First-principles data

1. Pb3Se4 [I212121]: r²SCAN+rVV10 conventional cell volume 792.4 Å³, number of atoms in the cell 28
2. Si9C [R3m]: r2SCAN meta-GGA cell volume V (hexagonal axes) 546.4 Å³, number of atoms in the cell 30, volume per atom 18.21 Å³
3. Mg14CdZnO16 [P4/mmm]: r2SCAN meta-GGA unit cell volume 307.8 Å³, number of formula units Z 1
4. SrAuZn2Ge [I4mm]: AM05 unit cell volume (Z = 2) 200.8 Å³
5. V6CrRu [P4/mmm]: r2SCAN meta-GGA conventional cell volume 103.3 Å³, number of atoms in the cell 8
6. mercury(II) hexafluorosilicate [R-3]: PET-MAD-S 1.6 (machine-learned potential) unit cell volume (hexagonal axes, 24 atoms) 300.4 Å³
7. PdAu7 [Fm-3m]: DFT (PBEsol) volume of the unit cell 532.9 Å³, number of atoms in the cell 32, volume per atom 16.65 Å³
8. PbMgAsO4Cl [C2/c]: r2SCAN meta-GGA conventional cell volume 507.8 Å³, number of atoms in the cell 32
9. In2Ga2TeSeS2 [Cm]: rVV10 unit cell volume 455.2 Å³, number of formula units Z 2, volume per atom 28.45 Å³
10. IrCu4Al5 [P4/m]: OFR2 cell volume V (10 atoms) 129.2 Å³
11. potassium aluminate [Pna2_1]: r2SCAN meta-GGA unit cell volume 232.5 Å³, number of formula units Z 4
12. silicon carbide [P-6m2]: DFT-LDA unit-cell volume 17.73 Å³, number of formula units Z 1
13. CaCrTaO5 [C2/c]: PBE+U volume of the unit cell (Z = 4) 439.4 Å³, volume per atom 13.73 Å³
14. Mo2Cr3C2 [C2/m]: r2SCAN meta-GGA unit cell volume (Z = 2) 146.9 Å³, volume per atom 10.49 Å³
15. VCr2N3 [R32]: DFT (PBE) unit cell volume (hexagonal axes, 18 atoms) 148.4 Å³
16. Ir3In2Al [P4/mmm]: r2SCAN meta-GGA unit cell volume 93.90 Å³, number of formula units Z 1
17. MgAgAs-type ScAuSn: DFT-LDA unit-cell volume 258.5 Å³, number of formula units Z 4, volume per atom 21.54 Å³
18. siderite (iron carbonate) [R-3c]: CHGNet 0.3.0 (machine-learned potential) cell volume V (hexagonal axes, Z = 6) 305.7 Å³
19. GeSnO3 [Amm2]: DFT (PBE) unit cell volume (10 atoms) 139.0 Å³
20. cadmium polonide [F-43m]: PET-MAD-S 1.6 (machine-learned potential) unit cell volume 303.9 Å³, number of formula units Z 4
21. CsScSeTe [R3m]: r2SCAN meta-GGA conventional cell volume (hexagonal axes, 12 atoms) 393.5 Å³
22. InGaPSb [Pmm2]: DFT (PBEsol) cell volume (8 atoms) 215.0 Å³
23. Sc4AlN5 [C2/m]: DFT (PBE) volume of the conventional unit cell 218.3 Å³, number of formula units Z 2
24. LiAg3TiSeS3 [R3m]: SevenNet-0+D3(BJ) (machine-learned potential) unit cell volume (hexagonal axes, 27 atoms) 626.7 Å³